Q: What does spin-polarised G0W0 from HSE06 (with r²SCAN+U's spin-orbit coupling added) give for Cu<sub>2</sub>MnO<sub>6</sub>SnZn<sub>2</sub> in #6 (start: HSE06)?
A: The band gap by G0W0 from HSE06 with spin-orbit coupling is 2.37 eV, the splitting of the conduction edge between the spins by G0W0 from HSE06 with spin-orbit coupling is 0.00 eV and the margin from the conduction edge up to the lowest empty d level by G0W0 from HSE06 with spin-orbit coupling is 3.85 eV.